Calculated properties

CoY2 (C2/m) was studied in r²SCAN, where its energy above the convex hull equals 72 meV/atom, its cohesion energy equals 4.33 eV/atom, its density of states at the Fermi level equals 0.72 per eV per atom, its γ_bare equals 5.07 mJ/(mol K²) and its crystallographic density Dx equals 5.15 g cm⁻³.